* YAu2Ga2 (space group I4/mmm): r²SCAN unit cell volume 197.0 Å³, number of atoms in the cell 10